Computed values

According to DFT-r2SCAN, TaSbO5 (P-1) has a bulk modulus K of 140 GPa.
At the DFT-r2SCAN level, delafossite CuCrO2 shows a bulk modulus K of 173 GPa. As measured, it has a bulk modulus of 156 GPa (delafossite, rhombohedral, powder, high-pressure XRD).